Computed values

At the r²SCAN level, orthorhombic SrLa3O4Se3 in Amm2 shows a Sr 4d contribution to N(E_F) in states per eV per Sr atom of 0.014, a La 5d contribution to N(E_F) in states per eV per La atom of 0.021, a La 4f contribution to N(E_F) in states per eV per La atom of 0.009, an O 2p contribution to N(E_F) in states per eV per O atom of 0.014 and a Se 4p contribution to N(E_F) in states per eV per Se atom of 0.46.
According to r²SCAN, rhombohedral Ra3SrZn2W2O12 in R3m has a formation energy of -2.62 eV atom⁻¹.
According to r²SCAN, harmonic, orthorhombic MgHfTiZnAl4 in Pmm2 has a softest optical mode frequency at the Γ point (r2SCAN, negative for an unstable mode) of 125 cm-1, a highest zone-centre mode frequency from r²SCAN, neglecting LO–TO splitting of 349 cm-1, a DFT (r2SCAN) frequency of the lowest-lying period-doubling lattice mode (imaginary taken as negative) of 69 cm-1, a r2SCAN imaginary soft-mode frequency (most negative value, 0 if none) of 0 cm-1, a r²SCAN maximum phonon frequency ω_max of 364 cm-1 and a ⟨ω_ph⟩ (r2SCAN) of 230 cm-1.
At the r²SCAN level, monoclinic Rh3Sb2As2 in P21/c shows a per-atom electron population of the occupied As(4s) states of 1.7, a barycentre of the filled part of the As 4s band referenced to the Fermi energy of -11.77 eV, a per-atom electron population of the occupied As(4p) states of 3.3 and a barycentre of the filled part of the As 4p band referenced to the Fermi energy of -4.12 eV.
According to r²SCAN, trigonal In2Ti9N8 in P-3m1 has a G of 127 GPa and a Young's modulus of 317 GPa.
According to HSE06, monoclinic KAgCo2Cl6 in C2/c has a computed E_g of 3.64 eV.
According to r²SCAN, cubic Cu6InO8 in Fm-3m has an incompressibility of 150 GPa.
According to r²SCAN, orthorhombic Sc2Ni2Sn in Immm has an unscreened plasma frequency of 3.81 eV, a v_F,rms of 3.89 ×10⁵ m/s, a bulk resistivity × electron mean free path of 15.1 ×10⁻¹⁶ Ω m², a minimum plasma frequency of 2.20 eV, an ω_p,max of 4.78 eV and a ρλ along the most favorable axis of 10.1 ×10⁻¹⁶ Ω m².